Simulation summary

* orthorhombic La2LiO3H in Immm: GGA-PBEsol volume of the unit cell (Z = 2) 169.1 Å³